Calculated properties

| formula | space group | system | theory | remark | result |
|---|---|---|---|---|---|
| ScAsTe | Pnma | - | vdW-DF-cx | - | density 6.29 g/cm3; formation energy ΔEcp relative to the most competing phases -46 meV per atom |
| ordered MgYCuAs₀.₅P₁.₅ | Cm | - | HSE06 | - | hole conductivity effective mass (directional harmonic mean) 0.285 mₑ; E_mix (ref. MgYCuP₂ and MgYCuAs₂, both P3m1) 8.073 meV per atom |
| Ti₅MnSb₂ | I4/mcm | - | r2SCAN | metallic, and in good metals electrons carry most of the heat | ratio of bulk to shear moduli (K/G) 1.77; longitudinal elastic wave velocity (vl) 5.59 km/s; transverse speed of sound 3.17 km/s; Debye-averaged speed of sound 3.53 km/s; θD 403 K; glass limit of κ_lat 0.98 W m⁻¹ K⁻¹ |
| KBaFeO3 | Cmce | at 300 K | r2SCAN+U | - | a-axis lattice thermal conductivity 1.4 W m⁻¹ K⁻¹; lattice thermal conductivity along [010] 1.0 W m⁻¹ K⁻¹; lattice thermal conductivity κl in the c direction 0.98 W m⁻¹ K⁻¹ |
| PdAu₂InSb | P3m1 | - | HSE06 | - | formation energy per atom -0.2 eV per atom |
| trigonal Ge₂Sb₂Te₅ (0001)/tetragonal Bi₂O₂Se (103) | - | - | r2SCAN+rVV10 with HSE06 band edges | - | valence band offset ΔEv (positive if lower in the substrate) 0.652 eV |
| SrCaF4 | R-3m | self-trapped hole | r2SCAN | - | trapping energy 2.08 eV; level position above the VBM 4.95 eV; lattice deformation energy 2.87 eV; hopping barrier 0.39 eV |
| Hf₂Rh₃Sn | P-3m1 | - | r2SCAN | - | ħω_p 3.81 eV; Fermi velocity vF (rms) 4.07 ×10⁵ m/s; interconnect figure of merit ρλ 14.1 ×10⁻¹⁶ Ω m²; minimum plasma frequency 3.70 eV; largest principal plasma frequency 4.02 eV; ρλ along the most favorable axis 12.7 ×10⁻¹⁶ Ω m² |
| amorphous Al70Si30 oxynitride with 32% N | - | - | r2SCAN+rVV10 | a learned potential made the glass | density 3.08 g/cm3 |
| Mn₄InSnC₂ | P-6m2 | - | r2SCAN | - | shear elastic modulus 61.3 GPa; modulus of elasticity in tension 155 GPa; transverse contraction ratio 0.27; density 7.49 g/cm3; bulk modulus −V(∂P/∂V) 110 GPa; universal anisotropy index (5G_V/GR + KV/KR − 6) 0.76 |
| Ag2Cu2O3 | I41/amd | - | mBEEF | doubtful | total magnetic moment per atom 0.3 μ_B/atom |
| Pd5Ag4Au | P4/mmm | - | r2SCAN | - | ħω_p 6.76 eV; Fermi velocity vF (rms) 8.54 ×10⁵ m/s; interconnect figure of merit ρλ 9.88 ×10⁻¹⁶ Ω m²; minimum plasma frequency 6.17 eV; largest principal plasma frequency 7.04 eV; ρλ along the most favorable axis 8.58 ×10⁻¹⁶ Ω m² |